DFT results

formula  space group  system  functional  surface ionization energy [eV]
(1 1 2) CrTaF6 surface  I4/mmm  a half-occupied layer of F termination above F, from the bulk band edges  r2SCAN meta-GGA  4.08